Formula & Space group & Theory & Result \\
\hline
Ti2SiGe3 & C2221 & MACE-MPA-0 (machine-learned potential) & unit cell volume 372.9 Å³; number of formula units Z 4 \\
Cd$_{4}$SbB$_{3}$O$_{10}$ & #8 & DFT (PBE) & unit cell volume 461.1 Å³; number of formula units Z 2 \\
W4GeSi7 & Pm & DFT (PBE) & unit cell volume 166.7 Å³; number of formula units Z 1; volume per atom 13.90 Å³ \\
RuMg$_{2}$H$_{6}$ & #225 & DFT (r2SCAN) & unit cell volume (36 atoms) 288.4 Å³ \\